* Nb4VGa3 in I4/mcm, No. 140: r2SCAN meta-GGA net magnetic moment μ 0.0 Bohr magnetons per atom
* MgSn3Zn4O8 in Pm, No. 6, substitutional S impurity at the O site (site 8 of 8), 1-in-16 replacement: DFT-LDA (remark: doubtful: it includes the strain energy of another functional's geometry) ΔE_sub 3.4 eV
* moganite (SiO2), native O interstitial: HSE06 hybrid DFT (1+/0) level relative to the valence band maximum 0.94 eV, donor ionization energy (1+/0) 6.83 eV, acceptor ionization energy (0/1-) 3.93 eV, (0/1-) level's depth below the conduction band minimum 3.85 eV, (1-/2-) level relative to the valence band maximum 4.60 eV, (1-/2-) level's depth below the conduction band minimum 3.17 eV
* half-Heusler TiNiSn: r2SCAN meta-GGA formation energy per atom -0.6 eV per atom